First-principles data

| crystal | space group | case | functional | remark | result |
|---|---|---|---|---|---|
| Li2In2SiSe6 | Cc, no. 9 | In vacancy, Wyckoff position 4a (0.34, 0.07, 0.01) | HSE | further charges may be stable | transition level above valence band (+3/+2) 0.00 eV; transition level below conduction band (+3/+2) 2.46 eV; transition level below conduction band (+2/+1) 2.02 eV; transition level above valence band (+1/-1) 1.05 eV; transition level below conduction band (+1/-1) 1.40 eV |
| Ca4As3 | Pbam, no. 55 | As-site P, atomic position 8i: 0.16, 0.18, 0.23 | HSE | - | transition level above valence band (+2/0) 0.24 eV; transition level below conduction band (+2/0) 0.89 eV |
| Sr2MgBiSb | Cmc21 | Li on Sr's site, site 4a at 0 0.03 0 | r2SCAN+rVV10 with HSE06 band edges | - | transition level above valence band (0/-1) 0.03 eV; transition level below conduction band (0/-1) 1.15 eV |
| amorphous TiO2 | - | Pb on Ti's site, mean over sites | r²SCAN | the same calculation in HSE06 failed its lab check; a learned potential made the glass | transition level above valence band (+1/0) 0.47 eV; transition level above valence band (0/-1) 1.95 eV; transition level above valence band (-1/-2) 0.92 eV; transition level above valence band (0/-2) 1.43 eV |